Calculated properties

Q: What does EAM (force field) give for Al3 Co2 Cu1 W2 [Pmmm] (remark: doubtful: it relaxed to a cell whose proportions differ from the given one's by over 8%)?
A: The cell volume V (8 atoms) is 117.4 Å³ and the volume per atom is 14.68 Å³.

Task: estimate the r²SCAN result for CdAlS2Cl [P2/m].
Answer: cell volume V (Z = 1) 114.5 Å³

Q: What does MACE-MPA-0 (machine-learned potential) give for NbRh2Zn [Fm-3m]?
A: The cell volume V (16 atoms) is 238.2 Å³.

Q: What does r²SCAN give for Ge1 Mn2 Pt1 [P4/mmm]?
A: The cell volume V is 59.59 Å³, the number of atoms in the cell is 4 and the volume per atom is 14.90 Å³.

Task: estimate the LDA result for C1 Hg1 N2 [R-3m].
Answer: cell volume V (hexagonal axes, Z = 3) 161.4 Å³

Task: estimate the PBE result for Mo2 N5 Ti2 Zr1 [C2/m].
Answer: cell volume V 208.7 Å³ and number of atoms in the cell 20

Task: estimate the r²SCAN result for Ba3 Ge1 O1 [R-3c].
Answer: cell volume V (hexagonal axes, 30 atoms) 929.1 Å³

Q: What does HISS give for Ag3 P1 S4 [I-42m]?
A: The cell volume V is 350.7 Å³ and the number of formula units Z is 2.

Q: What does PBE give for I2 La2 Ru1 [P-3m1]?
A: The cell volume V is 190.4 Å³, the number of atoms in the cell is 5 and the volume per atom is 38.08 Å³.

Task: estimate the HSE06 result for Cl2 Cs2 I2 Sn1 [I4/mmm].
Answer: cell volume V 614.4 Å³, number of atoms in the cell 14 and volume per atom 43.89 Å³

Task: estimate the r²SCAN result for Br2 Fe3 Ge1 Mn1 Te2 [P3m1].
Answer: cell volume V (9 atoms) 214.2 Å³

Task: estimate the PBEsol result for Hg1 Pb3 Se2 Te2 [Cmmm].
Answer: cell volume V (16 atoms) 474.6 Å³

Q: What does r2SCAN+D3(BJ) give for Cu1 Ga3 P2 Se2 [P-4m2]?
A: The cell volume V (Z = 1) is 167.3 Å³.

Q: What does r2SCAN-L give for Co1 Pt3 Si8 [Pm-3m]?
A: The cell volume V is 182.8 Å³ and the number of atoms in the cell is 12.

Q: What does PBEsol give for CsCl-type LiAg?
A: The cell volume V (Z = 1) is 30.10 Å³ and the volume per atom is 15.05 Å³.

Q: What does PBEsol give for Ag1 Hf1 Pd2 [P4/mmm]?
A: The cell volume V is 65.94 Å³, the number of atoms in the cell is 4 and the volume per atom is 16.48 Å³.

Task: estimate the LDA result for Cd1 Cl2 [P-3m1].
Answer: cell volume V (Z = 1) 68.69 Å³

Q: What does r2SCAN+rVV10 give for C10H12BrNO3 [P21]?
A: The cell volume V is 514.1 Å³ and the number of formula units Z is 2.

Q: What does r2SCAN+D3(BJ) give for Hf3 S8 Zr1 [P2/m]?
A: The cell volume V (12 atoms) is 274.0 Å³.

Q: What does HSE06 give for As4 Mg1 W1 Zn2 [I-42m]?
A: The cell volume V (Z = 2) is 385.3 Å³.

Q: What does rev-vdW-DF2 give for Mg1 Pb5 S4 Se2 [Amm2]?
A: The cell volume V (24 atoms) is 624.9 Å³.

Task: estimate the PET-MAD-S 1.6 (machine-learned potential) result for N4 Nb2 Ta1 Ti1 [P3m1].
Answer: cell volume V 84.69 Å³ and number of atoms in the cell 8

Task: estimate the PBEsol result for Al3 As3 In1 Sb1 [Pmm2].
Answer: cell volume V 205.6 Å³ and number of formula units Z 1

Q: What does r²SCAN give for C3 Si7 Sn2 [Cm]?
A: The cell volume V is 396.4 Å³ and the number of formula units Z is 2.

Task: estimate the PBEsol result for Cu1 Mg1 Se4 Zn2 [I-42m].
Answer: cell volume V (Z = 2) 361.8 Å³

Q: What does SevenNet-0 (machine-learned potential) give for Ca2 I1 O5 [C2]?
A: The cell volume V (16 atoms) is 263.7 Å³.

Q: What does MACE-MPA-0 (machine-learned potential) give for In3 Sc1 [I4/mmm]?
A: The cell volume V is 187.0 Å³ and the number of formula units Z is 2.

Task: estimate the r²SCAN result for NpN [Fm-3m].
Answer: cell volume V (Z = 4) 122.4 Å³

Q: What does r²SCAN give for Ca3 F4 P2 [Pmm2]?
A: The cell volume V is 295.6 Å³ and the number of formula units Z is 2.

Q: What does r2SCAN+U give for Ni1 O6 Po1 Sr2 [I4/m]?
A: The cell volume V is 263.4 Å³, the number of formula units Z is 2 and the volume per atom is 13.17 Å³.

Task: estimate the SCAN+rVV10 result for double perovskite Cs2NaSmCl6.
Answer: cell volume V (Z = 4) 1225 Å³ and volume per atom 30.61 Å³

Q: What does PBEsol give for Co1 Si2 Zr1 [R-3m]?
A: The cell volume V (hexagonal axes) is 170.6 Å³, the number of formula units Z is 3 and the volume per atom is 14.22 Å³.